Computed values

HSE06+SOC run on 1T-platinum(IV) sulfide finished: intrinsic electrical conductivity divided by the relaxation time at 600 K = 5.7e-05 ×10¹⁸ per Ω m s, intrinsic electrical conductivity divided by the relaxation time at 900 K = 0.0077 ×10¹⁸ per Ω m s
DFT (r2SCAN) run on MnFeCo2 (No. 119) finished: electronic density of states near the Fermi level (within about 0.4 eV) = 0.939 states/eV per atom, spin polarization near E_F = -48.76 %, maximum site-projected spin moment = 3.244 Bohr magnetons
r2SCAN+rVV10 run on K2PaSb2Se6 (No. 12) finished: first-neighbor distance r(Pa–Se) = 2.86 Å, first-neighbor distance r(Sb–Se) = 2.86 Å, first-neighbor distance r(K–Se) = 3.28 Å
DFT (r2SCAN) run on Mn2TiO6 (No. 162) finished: maximum magnetic moment on an individual atom = 2.41 Bohr magnetons, saturation magnetization = 0.00 T, energy change from FM to the most stable non-FM ordering = -20 meV per magnetic atom